crystal, space group, functional, result
AlCu, R-3m, EAM (force field), "unit cell volume (hexagonal axes, 6 atoms) 77.89 Å³; volume per atom 12.98 Å³"
AlIn3Fe2CoO10, R3m, r²SCAN+U, "conventional cell volume (hexagonal axes, 51 atoms) 591.1 Å³; volume per atom 11.59 Å³"
MgTe, F-43m, HSE06+D3, unit-cell volume (Z = 4) 264.6 Å³
In6N3P2As, Pmm2, r2SCAN, cell volume V 204.8 Å³; number of formula units Z 1
Zn3Be3Si5GeAs12, P1, r2SCAN, cell volume 488.9 Å³; number of atoms in the cell 24
Rh12Sc4P, Im-3m, r2SCAN, cell volume 508.6 Å³; number of formula units Z 2
Sr2BN2(N3), R-3m, r²SCAN+rVV10, "volume of the conventional unit cell (hexagonal axes, 24 atoms) 429.4 Å³; volume per atom 17.89 Å³"
InTlK2Cl8, I-4, PBEsol, unit cell volume 718.0 Å³; number of formula units Z 2